[MS2] orthorhombic iron aluminum boride (Fe2AlB2) [Cmmm, #65]: net moment per formula unit = 2.88 μB